First-principles data

When NaPdF4 in P21/c, no. 14 is calculated with r²SCAN, the total magnetic moment is 0.00 μB/formula unit.

We ran MS-PBEl on VFe5 in P2/m, no. 10 (remark: doubtful; another spin order may be lower) and found that its total magnetic moment is 9.38 μB/formula unit.

When Mn3FeRu12 in Im-3m is calculated with GGA-PBEsol (remark: doubtful; another spin order may be lower), the total magnetic moment is 4.72 μB/formula unit.

When La2FeAlO6 in R-3, no. 148 is calculated with r2SCAN+U, the total magnetic moment is 0.00 μB/formula unit.

When TiFeCuIn in F-43m, no. 216 is calculated with r2SCAN+SOC (remark: not the ground state; doubtful), the total magnetic moment is 1.47 μB/formula unit.

We ran r²SCAN on MnPt8Ga2 in C2/m, no. 12 and found that its total magnetic moment is 0.00 μB/formula unit.

When LiBO2 (lithium metaborate) in Cmc21, no. 36 is calculated with r²SCAN, the total magnetic moment is 0.00 μB/formula unit.

When Lu2Ge3O6N2 in C2/m is calculated with GGA-PBE, the total magnetic moment is 0.00 μB/formula unit.

When Ca3AgHf3F20 in P63/m, no. 176 is calculated with r²SCAN, the total magnetic moment is 0.00 μB/formula unit.

We ran PBE0 on Be2ThF8 in I-4, no. 82 and found that its total magnetic moment is 0.00 μB/formula unit.

When BaTiP2 in R-3m, no. 166 is calculated with r²SCAN, the total magnetic moment is 0.00 μB/formula unit.

We ran GGA-PBE on La2MgAs2I2 in R-3m, no. 166 and found that its total magnetic moment is 0.00 μB/formula unit.

When NbSe3 (niobium triselenide) in P21/m, no. 11 is calculated with vdW-DF-cx, the total magnetic moment is 0.00 μB/formula unit.

When NaBaAlF6 in P42/mmc is calculated with r²SCAN, the total magnetic moment is 0.00 μB/formula unit.

We ran r²SCAN on Y2NiIr4Si3 in P-4m2, no. 115 and found that its total magnetic moment is 0.00 μB/formula unit.

When Li2AgNpCl8 in P-1 is calculated with r2SCAN+U, the total magnetic moment is 2.00 μB/formula unit.